Simulation summary

| formula | symmetry | system | theory | static ω_min in the supercell (SCPH, r2SCAN-corrected ML potential, T = 300 K) [cm^-1] | static-limit frequency of the lowest-lying mode that doubles the unit cell, from SCPH at 300 K with a machine-learned potential corrected to the r2SCAN level [cm^-1] | static-limit frequency of the softest q = 0 optical phonon at 300 K from SCPH with a machine-learned force field corrected to r²SCAN [cm^-1] | SCPH static frequency of the lowest Γ-point optical mode (if polar) at 300 K with an r2SCAN-corrected MLIP [cm^-1] | degree of anharmonicity at 300 K (SCPH, machine-learned potential corrected to r2SCAN) | SCPH atomic volume at 300 K using an r2SCAN-corrected potential [Å³/atom] |
|---|---|---|---|---|---|---|---|---|---|
| Cu2ScInO4 | R-3m, no. 166 | temperature: 300 | self-consistent phonons (a learned potential corrected by r²SCAN, on DFT's structure as the potential relaxed it when warm) | 25 | 25 | 44 | 44 | 0.23 | 13.29 |